DFT results

TiCoNiAl3 (space group I4/mmm) was studied in r2SCAN, where its unit cell volume equals 315.3 Å³ and its number of formula units Z equals 4.

RbUSbO6 (space group P41) was studied in r2SCAN, where its unit cell volume (Z = 4) equals 622.8 Å³.

BaZrSb2O8 (space group P-3m1) was studied in r2SCAN+D3(BJ)-ATM, where its unit cell volume equals 213.9 Å³ and its number of formula units Z equals 1.

Heusler Ni2MnGe was studied in PBE, where its unit cell volume equals 195.8 Å³ and its number of atoms in the cell equals 16.

cubic double perovskite Sr2CaWO6 was studied in r2SCANh, where its unit cell volume equals 560.4 Å³, its number of formula units Z equals 4 and its volume per atom equals 14.01 Å³.

Within r2SCAN, Sr2Au5Al (space group I4mm) is found to have a unit cell volume of 399.0 Å³ and a number of atoms in the cell of 16.

Within r2SCAN, rock salt HgS (space group Fm-3m) is found to have a unit cell volume of 169.3 Å³, a number of formula units Z of 4 and a volume per atom of 21.16 Å³.

Within MACE-MPA-0 (machine-learned potential), MnRuP4 (space group P2/m) is found to have a unit cell volume (6 atoms) of 83.87 Å³.

Pb2ZnSnSe4 (space group R-3m) was studied in PET-OMat-S (machine-learned potential), where its unit cell volume (hexagonal axes) equals 636.6 Å³ and its number of atoms in the cell equals 24.

Within PET-OMAD-S (machine-learned potential), MgYGaO4 (space group Imma) is found to have a unit cell volume (Z = 4) of 336.0 Å³.

Within r2SCAN+rVV10, Mn2ZrSe6 (space group P-3m1) is found to have a unit cell volume of 202.5 Å³ and a number of formula units Z of 1.

Within MACE-MPA-0 (machine-learned potential), AuGaO2 (space group P63/mmc) is found to have a unit cell volume of 101.1 Å³, a number of formula units Z of 2 and a volume per atom of 12.64 Å³.